formula; symmetry; functional; remark; result; experiment
LuScO2I2; C2/m; r2SCAN+rVV10; -; "energy above hull 7 meV/atom; cohesive energy 5.79 eV/atom; density 5.99 g/cm³; formation energy with spin-orbit coupling -2.878 eV/atom"; -
Rb3Tm2SbTe6; C2/m; r2SCAN+rVV10; 4f levels left out; "energy above hull 0.0 meV/atom; density 5.66 g/cm³"; -
Ca3SnI2; Immm; r2SCAN+rVV10; -; "energy above hull 66 meV/atom; cohesive energy 3.42 eV/atom; density 3.94 g/cm³; formation energy with spin-orbit coupling -1.240 eV/atom"; -
CsMo(SO4)2; P-3; r2SCAN+U; -; "energy above hull 0.0 meV/atom; density 3.66 g/cm³"; -
Fr2CuCr4O14·2H2O; P-1; r2SCAN+U; -; "energy above hull 0.0 meV/atom; density 3.99 g/cm³; formation energy with spin-orbit coupling -1.572 eV/atom"; -
Cs3Rh2O4; Cmcm; r2SCAN; -; "energy above hull 5 meV/atom; cohesive energy 3.89 eV/atom; density 5.76 g/cm³"; -
RbCuRuCl6; C2; r2SCAN+rVV10; -; "energy above hull 47 meV/atom; cohesive energy 3.31 eV/atom; density 3.16 g/cm³"; -
C13H16N2O2; Cc; r2SCAN+rVV10; -; "energy above hull 169 meV/atom; cohesive energy 4.81 eV/atom; density 1.35 g/cm³"; -
Cu4SnS4; P2_1/c; r2SCAN; -; "energy above hull 51 meV/atom; cohesive energy 3.74 eV/atom; density 4.98 g/cm³; formation energy with spin-orbit coupling -0.334 eV/atom"; "density 4.953 g/cm³ (α, monoclinic, 170 K, from X-rays); Cu4SnS4 (Pnma): formation enthalpy -327.7 kJ/mol (298 K, EMF)"
C8H9NO4S; P-1; r2SCAN+rVV10; -; "energy above hull 206 meV/atom; cohesive energy 4.82 eV/atom; density 1.60 g/cm³"; -
Ge4TeSe3; R3m; r2SCAN+rVV10; -; "energy above hull 65 meV/atom; cohesive energy 3.49 eV/atom; density 5.56 g/cm³; formation energy with spin-orbit coupling -0.131 eV/atom"; -
CsK3Cd2H8; P-3m1; r2SCAN; -; "energy above hull 62 meV/atom; cohesive energy 1.90 eV/atom; density 2.58 g/cm³"; -